r2SCAN+rVV10 gives RbYMgTe3 in No. 11 a rubidium electric field gradient (V_zz) of -1.02 ×10²¹ V/m², a Rb-site field-gradient asymmetry parameter of 0.68, a magnitude of e²qQ/h at the Rb site of 3.28 MHz, a Rb NQR frequency ν_NQR (highest line) of 1.76 MHz, an yttrium electric field gradient (V_zz) of 2.43 ×10²¹ V/m² and an Y-site field-gradient asymmetry parameter of 0.25. r2SCAN predicts that LiBa2TcN4 in No. 11 has a lithium electric field gradient (V_zz) of 0.39 ×10²¹ V/m², a Li-site field-gradient asymmetry parameter of 0.16, a magnitude of e²qQ/h at the Li site of 0.375 MHz, a Li NQR frequency ν_NQR (highest line) of 0.188 MHz, a technetium electric field gradient (V_zz) of 1.46 ×10²¹ V/m² and a Tc-site field-gradient asymmetry parameter of 0.70. r2SCAN gives V3CrGa2N2 in No. 156 a chromium electric field gradient (V_zz) of 0.43 ×10²¹ V/m², a Cr-site field-gradient asymmetry parameter of 0.60, a magnitude of e²qQ/h at the Cr site of 1.57 MHz and a Cr NQR frequency ν_NQR (highest line) of 0.831 MHz. r2SCAN+rVV10 predicts that KAgLa2Br8 in No. 10 has a lanthanum electric field gradient (V_zz) of 8.37 ×10²¹ V/m², a La-site field-gradient asymmetry parameter of 0.91, a magnitude of e²qQ/h at the La site of 41.7 MHz and a La NQR frequency ν_NQR (highest line) of 8.15 MHz. r2SCAN+U predicts that SrCrP2O7 in No. 14 has a strontium electric field gradient (V_zz) of -2.30 ×10²¹ V/m², a Sr-site field-gradient asymmetry parameter of 0.51, a magnitude of e²qQ/h at the Sr site of 17.0 MHz, a Sr NQR frequency ν_NQR (highest line) of 2.77 MHz, a chromium electric field gradient (V_zz) of -2.62 ×10²¹ V/m² and a Cr-site field-gradient asymmetry parameter of 0.33. r2SCAN predicts that La4Y5 in No. 139 has a lanthanum electric field gradient (V_zz) of -3.84 ×10²¹ V/m², a La-site field-gradient asymmetry parameter of 0.37, a magnitude of e²qQ/h at the La site of 19.1 MHz and a La NQR frequency ν_NQR (highest line) of 4.04 MHz. r2SCAN gives Zr4RhGe in No. 97 a germanium electric field gradient (V_zz) of 8.49 ×10²¹ V/m², a Ge-site field-gradient asymmetry parameter of 0.00, a magnitude of e²qQ/h at the Ge site of 40.2 MHz and a Ge NQR frequency ν_NQR (highest line) of 6.70 MHz. r2SCAN gives ScNbIr2Bi2 in No. 31 a scandium electric field gradient (V_zz) of 1.25 ×10²¹ V/m², a Sc-site field-gradient asymmetry parameter of 0.03, a magnitude of e²qQ/h at the Sc site of 6.66 MHz, a Sc NQR frequency ν_NQR (highest line) of 1.43 MHz, a niobium electric field gradient (V_zz) of 1.06 ×10²¹ V/m² and a Nb-site field-gradient asymmetry parameter of 0.80.